## wurtzite MgSe (P63mc)
r²SCAN results
mean atomic volume: 26.2 Å³ per atom

## HfMnCo4 (F-43m)
r²SCAN results
bare intraband plasma frequency ħω_p: 3.99 eV
ħω of the lowest plasmon: 9.57 eV
−Re(ε)/Im(ε) at a wavelength of 633 nm: 0.21
solar absorptance of an opaque sample: 37 %
visible light transmission (VLT) through a 10 nm film: 21 %
average interband dielectric loss factor ε″ over the 800–2500 nm band: 48

## Y2SiO4Se (Pbcm), electrons
r2SCAN + SOC results
(S²σ/τ)_max at T = 300 K: 10 ×10¹⁰ W/(m K² s)
(S²σ/τ)_max at T = 600 K: 24 ×10¹⁰ W/(m K² s)
(S²σ/τ)_max at T = 900 K: 31 ×10¹⁰ W/(m K² s)

## CrRh6Pt (P4/mmm)
GGA-PBEsol results
bulk elastic modulus: 283 GPa